DFT results

Task: estimate the r2SCAN+rVV10 result for Cs₅Sb₂I₂ (Cmce, No. 64).
Answer: energy above hull 28 meV/atom, cohesive energy 2.50 eV/atom, density 4.20 g/cm³ and formation energy with spin-orbit coupling -1.120 eV/atom

Q: What does r2SCAN give for chalcopyrite cadmium silicon diarsenide?
A: The mean linear thermal expansion (100 K) is 2.4 ppm/K, the mean linear thermal expansion (200 K) is 4.9 ppm/K, the mean linear thermal expansion (300 K) is 5.9 ppm/K, the mean linear thermal expansion (400 K) is 6.2 ppm/K, the mean linear thermal expansion (500 K) is 6.4 ppm/K and the mean linear thermal expansion (700 K) is 6.6 ppm/K.